Simulation summary

* SiO2 in C2/m: r2SCAN+rVV10 calculated energy gap 6.12 eV [lab value: SiO2 (quartz, P3121): band gap 9.0 eV (approximate)]